## N-Si glass (42.9 at.% Si, balance N), interstitial bromine atom (Br_i)
HSE results
remark: this method failed its lab check in oxides; a learned potential made the glass
standard deviation over sites of the transition level above valence band (+1/0): 0.44 eV
standard deviation over sites of the transition level above valence band (0/-1): 0.34 eV
standard deviation over sites of the transition level above valence band (+1/-1): 0.38 eV

## Si0.4N0.4O0.2 glass, hydrogen-on-nitrogen substitution (H_N)
HSE results
remark: this method failed its lab check in oxides; a learned potential made the glass
standard deviation over sites of the transition level above valence band (+2/+1): 0.57 eV
standard deviation over sites of the transition level above valence band (+1/0): 0.90 eV
standard deviation over sites of the transition level above valence band (0/-1): 0.62 eV
standard deviation over sites of the transition level above valence band (+2/0): 0.64 eV

## amorphous ZrO2, interstitial C
HSE results
remark: this method failed its lab check; a learned potential made the glass
standard deviation over sites of the transition level above valence band (+4/+2): 0.39 eV
standard deviation over sites of the transition level above valence band (+2/0): 0.23 eV
standard deviation over sites of the transition level above valence band (0/-2): 0.30 eV
standard deviation over sites of the transition level above valence band (-2/-4): 0.29 eV
standard deviation over sites of the transition level above valence band (+2/-1): 0.26 eV
standard deviation over sites of the transition level above valence band (+2/-2): 0.24 eV

## O0.5714Al0.2857Mg0.1429 glass, hafnium-on-aluminum substitution (Hf_Al)
HSE results
remark: this method failed its lab check; a learned potential made the glass
standard deviation over sites of the transition level above valence band (+1/0): 0.37 eV
standard deviation over sites of the transition level above valence band (0/-1): 0.37 eV
standard deviation over sites of the transition level above valence band (+1/-1): 0.19 eV